Calculations on La5Al2 (Ibam) with DFT (r2SCAN) yield a N(EF) of 1.06 per eV per atom.

With DFT (r2SCAN), we obtain for Ca₂Pd₉Sn₃ (Cmcm) a N(EF) of 0.42 per eV per atom.

Calculations on Zr₂RhZn (P4/mmm) with DFT (r2SCAN) yield a N(EF) of 0.71 per eV per atom.

Calculations on CaAu₈Sn₂ (Immm) with DFT (r2SCAN) yield a N(EF) of 0.30 per eV per atom.

With DFT (r2SCAN), we obtain for Cu₂Ag₂Au₃ (Cmmm) a N(EF) of 0.27 per eV per atom.

With DFT (r2SCAN), we obtain for MoPt6Cu (P4/mmm) a N(EF) of 0.63 per eV per atom.

Calculations on V₁₂Fe₃Co (Pmmm) with DFT (r2SCAN) yield a N(EF) of 0.72 per eV per atom.

With DFT (r2SCAN), we obtain for GdOsRhSi₂ (I-4m2) a N(EF) of 0.31 per eV per atom.

With DFT (r2SCAN), we obtain for YZrRu₄ (F-43m) a N(EF) of 0.55 per eV per atom.

Calculations on RhZn₂Al (I-4m2) with DFT (r2SCAN) yield a N(EF) of 0.31 per eV per atom.

With DFT (r2SCAN), we obtain for Y₂W₂Ge₂C (C2/m) a N(EF) of 0.25 per eV per atom.

With DFT (r2SCAN), we obtain for Sc3Cu2Ga7 (R-3m) a N(EF) of 0.31 per eV per atom.